- Al4Ir8HfSc3 in Pm-3m, cubic: r²SCAN, quasi-harmonic to first order, at constant pressure, with the electrons' part, if any heat capacity at constant pressure at 300 K by r2SCAN 376 J/(mol K)
- PtNp in Cmcm, orthorhombic: r²SCAN energy above hull 0.0 meV/atom, cohesive energy 6.09 eV/atom, states at Fermi level 0.71 per eV per atom, unenhanced Sommerfeld coefficient 3.36 mJ/(mol K²), density 15.41 g/cm³, formation energy with spin-orbit coupling -0.995 eV/atom
- SnGaRu2 in Fm-3m, cubic: r²SCAN energy above hull 20 meV/atom, cohesive energy 4.88 eV/atom, states at Fermi level 0.31 per eV per atom, unenhanced Sommerfeld coefficient 2.92 mJ/(mol K²), density 10.84 g/cm³, formation energy with spin-orbit coupling -0.203 eV/atom
- TaV in Cmmm, orthorhombic, in the VMo lattice: PBEsol+DMFT electronic heat capacity coefficient γ 9.362 mJ/(mol K²)
- MnAu2Zn2 in C2/m: r²SCAN energy above hull 22 meV/atom, cohesive energy 2.84 eV/atom, states at Fermi level 0.22 per eV per atom, unenhanced Sommerfeld coefficient 2.65 mJ/(mol K²), density 12.33 g/cm³, formation energy with spin-orbit coupling -0.250 eV/atom
- VNiTe in P-3m1, trigonal: r²SCAN+rVV10 energy above hull 157 meV/atom, cohesive energy 4.39 eV/atom, states at Fermi level 0.74 per eV per atom, unenhanced Sommerfeld coefficient 5.22 mJ/(mol K²), density 7.08 g/cm³, formation energy with spin-orbit coupling -0.264 eV/atom
- hcp Pd in P63/mmc, hexagonal: PBEsol+DMFT electronic heat capacity coefficient γ 7.896 mJ/(mol K²); vs expt.: Pd (Fm-3m): Sommerfeld coefficient = 9.42 mJ/(mol K²) (low-temperature calorimetry)
- SnCuP2 in I-42d, tetragonal: r²SCAN energy above hull 85 meV/atom, cohesive energy 3.53 eV/atom, states at Fermi level 0.55 per eV per atom, unenhanced Sommerfeld coefficient 5.16 mJ/(mol K²), density 4.82 g/cm³, formation energy with spin-orbit coupling -0.051 eV/atom
- MoNb2Ba3O9 in P-3m1, trigonal: r²SCAN+U energy above hull 25 meV/atom, states at Fermi level 0.15 per eV per atom, unenhanced Sommerfeld coefficient 5.2 mJ/(mol K²), density 6.68 g/cm³
- Mn2TbBaO6 in P21/c, monoclinic: r²SCAN+U energy above hull 51 meV/atom, states at Fermi level 0.12 per eV per atom, unenhanced Sommerfeld coefficient 2.8 mJ/(mol K²), density 7.16 g/cm³, net moment without 4f moments 7 μB per formula unit
- Pd2In3 in P-3m1: r²SCAN isochoric heat capacity (50 K) 57.5 J/(mol K), isochoric heat capacity (100 K) 98.5 J/(mol K), isochoric heat capacity (200 K) 117.0 J/(mol K), isochoric heat capacity (298 K) 121.0 J/(mol K), isochoric heat capacity (600 K) 124.0 J/(mol K), isochoric heat capacity (1000 K) 124.5 J/(mol K)
- GaBP2 in Cm, monoclinic: GGA-PBEsol mean linear thermal expansion coefficient at 300 K 3.770 10⁻⁶/K, mean Grüneisen parameter at 300 K 0.630, heat capacity at constant pressure at 300 K 76.56 J/(mol K), entropy at 298.15 K 74.80 J/(mol K)
- MnGeON in P4/nmm, tetragonal: r²SCAN+rVV10 energy above hull 349 meV/atom, cohesive energy 4.54 eV/atom, states at Fermi level 0.011 per eV per atom, unenhanced Sommerfeld coefficient 0.12 mJ/(mol K²), density 4.80 g/cm³
- bcc Fe: r²SCAN heat capacity at constant pressure at 300 K 23.8 J/(mol K), specific heat at 300 K 0.426 J/(g K), electrons part of heat capacity 0.5 J/(mol K); vs expt.: heat capacity = 25 J/(mol K) (bcc, 293 K)
- amorphous Sb22Te78: r²SCAN+rVV10 (remark: a learned potential made the glass) vibrational entropy at 300 K 6.18 k_B per atom, zero-point energy 16.1 meV/atom
- ZnBa3P3 in Cmce, orthorhombic: r²SCAN+rVV10 energy above hull 93 meV/atom, cohesive energy 3.77 eV/atom, states at Fermi level 0.79 per eV per atom, unenhanced Sommerfeld coefficient 13.02 mJ/(mol K²), density 4.49 g/cm³
- SnPd4Mn in C2/m, monoclinic: r²SCAN energy above hull 57 meV/atom, cohesive energy 4.27 eV/atom, states at Fermi level 0.33 per eV per atom, unenhanced Sommerfeld coefficient 4.62 mJ/(mol K²), density 10.56 g/cm³, formation energy with spin-orbit coupling -0.452 eV/atom
- Ca2SrSb2 in P-3m1, trigonal: PET-OMAD-S (machine-learned potential) lowest optical phonon at the zone centre (negative if imaginary) 74.33 cm⁻¹, mean linear thermal expansion coefficient at 300 K 16.41 10⁻⁶/K, mean Grüneisen parameter at 300 K 1.238, heat capacity at constant pressure at 300 K 123.05 J/(mol K), entropy at 298.15 K 209.85 J/(mol K)
- CsGa3Se2O6F6 in P63mc, hexagonal: r²SCAN vibrational entropy (50 K) 45 J/(mol K), vibrational entropy (100 K) 128 J/(mol K), vibrational entropy (200 K) 286 J/(mol K), vibrational entropy (298 K) 416 J/(mol K), vibrational entropy (600 K) 689 J/(mol K), vibrational entropy (1000 K) 909 J/(mol K)
- Ga3Zn4Sr in P4/mmm, tetragonal: r²SCAN energy above hull 68 meV/atom, cohesive energy 2.28 eV/atom, states at Fermi level 0.30 per eV per atom, unenhanced Sommerfeld coefficient 5.76 mJ/(mol K²), density 6.11 g/cm³
- In2Ag3Ni in Pm, monoclinic, in the AuAg3In2 lattice: PBEsol+DMFT electronic heat capacity coefficient γ 6.612 mJ/(mol K²)
- PdCo2V4Mn in I4/mmm, tetragonal, in the MnFe4Co2Pd lattice: PBEsol+DMFT electronic heat capacity coefficient γ 77.664 mJ/(mol K²)
- Eu3S4 in I-43d, cubic: r²SCAN energy above hull 0.0 meV/atom, cohesive energy 4.81 eV/atom, states at Fermi level 1.49 per eV per atom, unenhanced Sommerfeld coefficient 24.57 mJ/(mol K²), density 6.15 g/cm³; vs expt.: density = 6.27 g/cm³ (x-ray)
- Y3HfZn4 in P4/mmm: r²SCAN energy above hull 42 meV/atom, cohesive energy 3.40 eV/atom, states at Fermi level 0.82 per eV per atom, unenhanced Sommerfeld coefficient 15.44 mJ/(mol K²), density 6.90 g/cm³, formation energy with spin-orbit coupling -0.322 eV/atom